{"compound": "orthorhombic Zr₅Ga₂Sb", "space_group": "Fmmm", "system": "Ga(Zr)⁰ (11-fold site), 32-atom cell, from the pure elements", "method": "DFT-r2SCAN", "formation energy [eV]": 1.14}
{"compound": "triclinic C₁₂H₁₈NiO₄", "space_group": "P-1", "method": "DFT-HSE06", "calculated least direct gap [eV]": 3.71, "calculated band gap with spin-orbit coupling [eV]": 3.64}
{"compound": "E-type Gd₂Si₂O₇", "space_group": "Pnma", "system": "(010)-oriented surface, top layer Gd, then 2 O, from the bulk band edges", "method": "DFT-HSE06", "surface ionization energy [eV]": 5.09}
{"compound": "Sr3MnAs3", "space_group": "Pnma", "system": "at 300 K", "method": "r2SCAN+rVV10", "remark": "metallic, and in good metals electrons carry most of the heat; the lattice part leaves out scattering by electrons, so may be too high", "lattice thermal conductivity within one 100 nm grain (a) [W/(m K)]": 0.74, "lattice thermal conductivity within one 100 nm grain (b) [W/(m K)]": 1.9, "lattice thermal conductivity within one 100 nm grain (c) [W/(m K)]": 0.94}
{"compound": "BaPd(010) [Cmcm]/zinc selenide (100) [F-43m] contact", "method": "r2SCAN+rVV10 with HSE06 band edges", "remark": "this method failed a lab check: a barrier's change between two metals on one substrate", "electron barrier [eV]": 0.56, "hole barrier [eV]": 1.78}
{"compound": "tetragonal Ba₄In₂Te₂Se₅", "space_group": "P4/mbm", "system": "self-trapped hole", "method": "r2SCAN+rVV10", "trapping energy [eV]": 0.12, "level above valence band [eV]": 0.49, "distortion energy [eV]": 0.37, "hopping barrier [eV]": 0.04}
{"compound": "monoclinic K₂Cu₂MgCl₆", "space_group": "C2/m", "method": "r2SCAN+rVV10", "formation energy [eV/atom]": -1.64}
{"compound": "YbTaO4", "space_group": "P2/c", "method": "DFT-r2SCAN", "vibrational free energy (50 K) [meV/atom]": 67, "vibrational free energy (100 K) [meV/atom]": 65, "vibrational free energy (200 K) [meV/atom]": 55, "vibrational free energy (298 K) [meV/atom]": 38, "vibrational free energy (600 K) [meV/atom]": -51, "vibrational free energy (1000 K) [meV/atom]": -224}
{"compound": "C32H26N2O4", "space_group": "P-1", "method": "r2SCAN+D3(BJ)", "remark": "doubtful: the cell isn't fully relaxed", "shear modulus (Hill average) [GPa]": 4.91, "Young's modulus (Hill average) [GPa]": 13.21, "Poisson's ratio (Hill average)": 0.346}
{"compound": "tetragonal CoRh₂Pd", "space_group": "I-4m2", "method": "rMS-RPBEl", "density of states within about 0.2 eV of the Fermi level [states/eV per atom]": 1.541, "mean Fermi velocity [10⁵ m/s]": 2.462, "spin polarisation near the Fermi level [%]": -27.74, "largest spin moment on one atom [μB]": 2.165}
{"compound": "monoclinic Tl₂Ag(CO₃)₂", "space_group": "C2/m", "method": "DFT-r2SCAN", "energy above hull [meV/atom]": 26, "cohesive energy [eV/atom]": 4.67, "density [g/cm³]": 6.16, "formation energy with spin-orbit coupling [eV/atom]": -1.059}
{"compound": "Ag2Mg2AsO6", "space_group": "C2/m", "method": "DFT-r2SCAN", "field gradient Vzz (As) [×10²¹ V/m²]": -8.18, "field gradient's asymmetry (As)": 0.22, "quadrupole coupling size (As) [MHz]": 61.5, "highest NQR line (As) [MHz]": 31.0}